DFT results

Na4Sc3PaTe8 in R-3m was studied in r2SCAN+rVV10, where its saturation magnetisation μ_0M_s equals 0.007 T and its spin polarization P at the Fermi energy equals -15 %.

NbSe3 in P21/m was studied in r2SCAN+rVV10, where its spectral reflectance R(λ) at 450 nm equals 36 %, its spectral reflectance R(λ) at 550 nm equals 33 %, its spectral reflectance R(λ) at 633 nm equals 41 % and its spectral reflectance R(λ) at 650 nm equals 42 %.